monoclinic Ba$_2$LaWO$_6$ (space group No. 12) by r2SCAN+U -> B/G 3.10, speed of longitudinal sound waves 5.10 km/s, speed of sound (transverse waves) 2.42 km/s, mean sound velocity v$_m$ 2.73 km/s, T$_{Debye}$ 322 K, theoretical minimum κ$_L$ 0.87 W/mK
orthorhombic ordered PdSn$_{0.5}$Si$_{0.5}$ (space group No. 31) by r²SCAN (remark: metallic, and in good metals electrons carry most of the heat) -> B/G 2.59, speed of longitudinal sound waves 4.77 km/s, speed of sound (transverse waves) 2.41 km/s, mean sound velocity v$_m$ 2.70 km/s, T$_{Debye}$ 313 K, theoretical minimum κ$_L$ 0.81 W/mK
orthorhombic RbDyZnTe$_3$ (space group No. 63) by r2SCAN+rVV10 -> B/G 1.74, speed of longitudinal sound waves 2.70 km/s, speed of sound (transverse waves) 1.54 km/s, mean sound velocity v$_m$ 1.71 km/s, T$_{Debye}$ 158 K, theoretical minimum κ$_L$ 0.31 W/mK
orthorhombic Sr$_3$La$_3$Si$_4$ (space group No. 38) by r²SCAN (remark: metallic, and in good metals electrons carry most of the heat) -> B/G 1.49, speed of longitudinal sound waves 4.52 km/s, speed of sound (transverse waves) 2.69 km/s, mean sound velocity v$_m$ 2.98 km/s, T$_{Debye}$ 286 K, theoretical minimum κ$_L$ 0.57 W/mK
trigonal AgAuF$_6$ (space group No. 149) by r²SCAN -> B/G 3.10, speed of longitudinal sound waves 3.04 km/s, speed of sound (transverse waves) 1.44 km/s, mean sound velocity v$_m$ 1.62 km/s, T$_{Debye}$ 197 K, theoretical minimum κ$_L$ 0.55 W/mK
tetragonal LaMg$_4$Ag$_2$ (space group No. 136) by r²SCAN (remark: metallic, and in good metals electrons carry most of the heat) -> B/G 2.36, speed of longitudinal sound waves 4.18 km/s, speed of sound (transverse waves) 2.18 km/s, mean sound velocity v$_m$ 2.44 km/s, T$_{Debye}$ 255 K, theoretical minimum κ$_L$ 0.59 W/mK
monoclinic C$_{16}$H$_{17}$N (space group No. 4) by r2SCAN+rVV10 -> B/G 2.32, speed of longitudinal sound waves 3.62 km/s, speed of sound (transverse waves) 1.89 km/s, mean sound velocity v$_m$ 2.12 km/s, T$_{Debye}$ 302 K, theoretical minimum κ$_L$ 0.95 W/mK
monoclinic CaCoF$_5$ (space group No. 15) by r2SCAN+U -> B/G 2.49, speed of longitudinal sound waves 6.11 km/s, speed of sound (transverse waves) 3.13 km/s, mean sound velocity v$_m$ 3.50 km/s, T$_{Debye}$ 430 K, theoretical minimum κ$_L$ 1.2 W/mK
B2S2O9 (space group C2) by r2SCAN+rVV10 -> B/G 1.00, speed of longitudinal sound waves 5.89 km/s, speed of sound (transverse waves) 3.85 km/s, mean sound velocity v$_m$ 4.22 km/s, T$_{Debye}$ 575 K, theoretical minimum κ$_L$ 1.6 W/mK
orthorhombic ordered W$_{0.5}$Mo$_{0.5}$O$_3$ (space group No. 38) by r²SCAN -> B/G 2.18, speed of longitudinal sound waves 6.15 km/s, speed of sound (transverse waves) 3.28 km/s, mean sound velocity v$_m$ 3.67 km/s, T$_{Debye}$ 452 K, theoretical minimum κ$_L$ 1.2 W/mK
Y3MgRhIr2Sn2 (space group Amm2) by r²SCAN (remark: metallic, and in good metals electrons carry most of the heat) -> B/G 3.28, speed of longitudinal sound waves 4.19 km/s, speed of sound (transverse waves) 1.95 km/s, mean sound velocity v$_m$ 2.20 km/s, T$_{Debye}$ 237 K, theoretical minimum κ$_L$ 0.59 W/mK
hexagonal ZnSc$_3$N$_2$ (space group No. 194) by r²SCAN (remark: metallic, and in good metals electrons carry most of the heat) -> B/G 1.97, speed of longitudinal sound waves 6.88 km/s, speed of sound (transverse waves) 3.79 km/s, mean sound velocity v$_m$ 4.22 km/s, T$_{Debye}$ 518 K, theoretical minimum κ$_L$ 1.4 W/mK
tetragonal Ca$_2$LaAgF$_8$ (space group No. 139) by r²SCAN -> B/G 2.58, speed of longitudinal sound waves 5.26 km/s, speed of sound (transverse waves) 2.66 km/s, mean sound velocity v$_m$ 2.98 km/s, T$_{Debye}$ 363 K, theoretical minimum κ$_L$ 0.98 W/mK
orthorhombic Sc$_8$Fe$_2$Ag (space group No. 44) by r²SCAN (remark: metallic, and in good metals electrons carry most of the heat) -> B/G 2.34, speed of longitudinal sound waves 4.96 km/s, speed of sound (transverse waves) 2.59 km/s, mean sound velocity v$_m$ 2.89 km/s, T$_{Debye}$ 313 K, theoretical minimum κ$_L$ 0.74 W/mK
monoclinic (H$_5$O$_2$)(BF$_4$) (space group No. 14) by r2SCAN+rVV10 -> B/G 2.14, speed of longitudinal sound waves 4.12 km/s, speed of sound (transverse waves) 2.21 km/s, mean sound velocity v$_m$ 2.47 km/s, T$_{Debye}$ 357 K, theoretical minimum κ$_L$ 1.1 W/mK
monoclinic Ca$_2$Te$_3$O$_8$ (space group No. 15) by r²SCAN -> B/G 1.42, speed of longitudinal sound waves 3.67 km/s, speed of sound (transverse waves) 2.21 km/s, mean sound velocity v$_m$ 2.45 km/s, T$_{Debye}$ 275 K, theoretical minimum κ$_L$ 0.64 W/mK
monoclinic Ba$_6$Bi$_2$AsN (space group No. 14) by r2SCAN+rVV10 -> B/G 2.35, speed of longitudinal sound waves 2.99 km/s, speed of sound (transverse waves) 1.56 km/s, mean sound velocity v$_m$ 1.74 km/s, T$_{Debye}$ 153 K, theoretical minimum κ$_L$ 0.30 W/mK
orthorhombic Ti$_3$RhIr$_2$ (space group No. 65) by r²SCAN (remark: metallic, and in good metals electrons carry most of the heat) -> B/G 2.97, speed of longitudinal sound waves 5.34 km/s, speed of sound (transverse waves) 2.57 km/s, mean sound velocity v$_m$ 2.89 km/s, T$_{Debye}$ 351 K, theoretical minimum κ$_L$ 0.97 W/mK
trigonal LaInMo$_2$O$_8$ (space group No. 164) by r2SCAN+U -> B/G 3.21, speed of longitudinal sound waves 3.32 km/s, speed of sound (transverse waves) 1.56 km/s, mean sound velocity v$_m$ 1.75 km/s, T$_{Debye}$ 191 K, theoretical minimum κ$_L$ 0.48 W/mK
monoclinic RhAu$_2$In$_2$Bi$_2$ (space group No. 12) by r²SCAN (remark: metallic, and in good metals electrons carry most of the heat) -> B/G 3.61, speed of longitudinal sound waves 3.16 km/s, speed of sound (transverse waves) 1.42 km/s, mean sound velocity v$_m$ 1.60 km/s, T$_{Debye}$ 166 K, theoretical minimum κ$_L$ 0.40 W/mK
NbRuAu (space group Cmcm) by r²SCAN (remark: metallic, and in good metals electrons carry most of the heat) -> B/G 3.35, speed of longitudinal sound waves 4.66 km/s, speed of sound (transverse waves) 2.15 km/s, mean sound velocity v$_m$ 2.43 km/s, T$_{Debye}$ 285 K, theoretical minimum κ$_L$ 0.78 W/mK
cubic Sm$_3$TlC (space group No. 221) by r²SCAN (remark: metallic, and in good metals electrons carry most of the heat) -> B/G 1.29, speed of longitudinal sound waves 4.17 km/s, speed of sound (transverse waves) 2.57 km/s, mean sound velocity v$_m$ 2.84 km/s, T$_{Debye}$ 287 K, theoretical minimum κ$_L$ 0.60 W/mK
orthorhombic BaMo$_2$O$_5$(SeO$_3$)$_2$ (space group No. 36) by r²SCAN -> B/G 1.93, speed of longitudinal sound waves 4.52 km/s, speed of sound (transverse waves) 2.50 km/s, mean sound velocity v$_m$ 2.79 km/s, T$_{Debye}$ 333 K, theoretical minimum κ$_L$ 0.85 W/mK
TiPt6Sb (space group P4/mmm) by r²SCAN (remark: metallic, and in good metals electrons carry most of the heat) -> B/G 4.48, speed of longitudinal sound waves 4.06 km/s, speed of sound (transverse waves) 1.68 km/s, mean sound velocity v$_m$ 1.91 km/s, T$_{Debye}$ 226 K, theoretical minimum κ$_L$ 0.65 W/mK
tetragonal LaY$_5$Al$_4$ (space group No. 123) by r²SCAN (remark: metallic, and in good metals electrons carry most of the heat) -> B/G 1.53, speed of longitudinal sound waves 4.63 km/s, speed of sound (transverse waves) 2.74 km/s, mean sound velocity v$_m$ 3.03 km/s, T$_{Debye}$ 305 K, theoretical minimum κ$_L$ 0.64 W/mK
monoclinic Ge$_3$AsTe$_6$ (space group No. 11) by r2SCAN+rVV10 (remark: metallic, and in good metals electrons carry most of the heat) -> B/G 2.00, speed of longitudinal sound waves 2.79 km/s, speed of sound (transverse waves) 1.53 km/s, mean sound velocity v$_m$ 1.71 km/s, T$_{Debye}$ 166 K, theoretical minimum κ$_L$ 0.35 W/mK
tetragonal AgAlGeSe$_4$ (space group No. 82) by r2SCAN+rVV10 -> B/G 2.07, speed of longitudinal sound waves 3.61 km/s, speed of sound (transverse waves) 1.95 km/s, mean sound velocity v$_m$ 2.18 km/s, T$_{Debye}$ 223 K, theoretical minimum κ$_L$ 0.49 W/mK
cubic Ni$_{21}$Sn$_2$P$_6$ (space group No. 225) by r²SCAN (remark: metallic, and in good metals electrons carry most of the heat) -> B/G 3.32, speed of longitudinal sound waves 5.89 km/s, speed of sound (transverse waves) 2.73 km/s, mean sound velocity v$_m$ 3.08 km/s, T$_{Debye}$ 406 K, theoretical minimum κ$_L$ 1.2 W/mK
tetragonal MoAlP (space group No. 107) by r²SCAN (remark: metallic, and in good metals electrons carry most of the heat) -> B/G 1.19, speed of longitudinal sound waves 7.83 km/s, speed of sound (transverse waves) 4.94 km/s, mean sound velocity v$_m$ 5.43 km/s, T$_{Debye}$ 673 K, theoretical minimum κ$_L$ 1.7 W/mK
MgCoNiSn (space group F-43m) by r²SCAN (remark: metallic, and in good metals electrons carry most of the heat) -> B/G 1.66, speed of longitudinal sound waves 5.34 km/s, speed of sound (transverse waves) 3.08 km/s, mean sound velocity v$_m$ 3.42 km/s, T$_{Debye}$ 419 K, theoretical minimum κ$_L$ 1.1 W/mK
monoclinic SnN$_2$F$_2$ (space group No. 8) by r2SCAN+rVV10 -> B/G 2.55, speed of longitudinal sound waves 2.33 km/s, speed of sound (transverse waves) 1.18 km/s, mean sound velocity v$_m$ 1.33 km/s, T$_{Debye}$ 148 K, theoretical minimum κ$_L$ 0.37 W/mK
hexagonal Y$_3$Mg$_3$NiPt$_2$ (space group No. 189) by r²SCAN (remark: metallic, and in good metals electrons carry most of the heat) -> B/G 3.56, speed of longitudinal sound waves 4.08 km/s, speed of sound (transverse waves) 1.85 km/s, mean sound velocity v$_m$ 2.08 km/s, T$_{Debye}$ 225 K, theoretical minimum κ$_L$ 0.57 W/mK